Calculated properties

r2SCAN run on orthorhombic Cr5B6 (Cmmm, orthorhombic) finished: total magnetic moment per formula unit = 0.00 μB
r2SCAN run on monoclinic TiReO4 (C2/m, monoclinic) finished: magnetic moment = 0.00 μB per formula unit
r2SCAN run on monoclinic Na3BN2 (P21/c, monoclinic) finished: magnetic moment = 0.00 μB per formula unit
r2SCAN run on tetragonal Li2Mg3SnP4 (I-42m, tetragonal) finished: magnetic moment = 0.00 μB per formula unit
PBE run on Cs2SrSn4 (P63mc) finished: total magnetic moment per formula unit = 0.00 μB
PBEsol run on tetragonal Sn4As3Se (I4/mmm, tetragonal) finished: total magnetic moment = 0.00 μB/formula unit
r2SCAN+rVV10 run on tetragonal LiSn (I41/amd, tetragonal) finished: magnetic moment per formula unit = 0.00 μB
LDA+U run on rhombohedral Cd4MnS5 (R3m, rhombohedral) (remark: other calculations of this phase find no net moment) finished: net moment per formula unit = 5.0 μB
PBE run on UFeSi (Pnma) finished: total spin moment = 1.06 μB/formula unit
r2SCAN run on tetragonal LaAuGa3 (I4mm, tetragonal) finished: magnetic moment = 0.00 μB/formula unit
r2SCAN+rVV10 run on monoclinic PbBi14TcAs8S12 (Cm, monoclinic) finished: total spin moment per formula unit = 0.00 μB
r2SCAN+rVV10 run on orthorhombic MgGa2Te4 (Pmn21, orthorhombic) finished: magnetic moment = 0.00 μB/formula unit